| Crystal | Space group | Method | Result |
|---|---|---|---|
| CdZnGe2Sb4 | No. 82 | PET-OMat-S (machine-learned potential) | conventional cell volume (16 atoms) 499.4 Å³ |
| Co3InSnS2 | R-3m | rev-vdW-DF2 | conventional cell volume (hexagonal axes, 21 atoms) 333.0 Å³; volume per atom 15.86 Å³ |
| InGaTe2 | No. 160 | PET-MAD-S 1.6+D3(BJ) (machine-learned potential) | unit cell volume (hexagonal axes) 392.7 Å³; number of formula units Z 3; volume per atom 32.73 Å³ |
| SrAg2AlGe | No. 5 | r2SCAN+rVV10 | unit cell volume 213.9 Å³; number of formula units Z 2 |
| Sr3Ga2TaO9 | P-3m1 | r²SCAN | unit-cell volume (15 atoms) 182.8 Å³ |
| GeTiO4 | No. 65 | GGA-PBEsol | unit cell volume 119.7 Å³; number of formula units Z 2; volume per atom 9.972 Å³ |
| ZrTi3Ni4In2Sb2 | No. 5 | GGA-PBEsol | cell volume 415.3 Å³; number of formula units Z 2 |
| YMg2Ga | Cmcm | r²SCAN | volume of the unit cell (Z = 4) 364.5 Å³ |
| KSc2InSe4 | No. 10 | r2SCAN+rVV10 | cell volume 202.8 Å³; number of atoms in the cell 8 |
| MgAlGaSe2Te2 | No. 5 | PET-OMat-S+D3(BJ) (machine-learned potential) | volume of the unit cell 393.4 Å³; number of formula units Z 2 |
| A15 V3Sn | - | r²SCAN | conventional cell volume 120.2 Å³; number of formula units Z 2 |
| LuGeTe | No. 129 | PET-MAD-S 1.6 (machine-learned potential) | unit cell volume 143.4 Å³; number of atoms in the cell 6 |
| Ta6Nb3Te2S3 | No. 11 | r²SCAN | unit-cell volume 533.7 Å³; number of atoms in the cell 28 |
| TaCr2 | I41/amd | GGA-PBEsol | conventional cell volume (12 atoms) 161.1 Å³ |
| L12 Co3Pd | - | r²SCAN | unit-cell volume 48.00 Å³; number of formula units Z 1; volume per atom 12.00 Å³ |
| Sn2PtS3Se3 | No. 8 | optB88-vdW | cell volume 427.3 Å³; number of atoms in the cell 18 |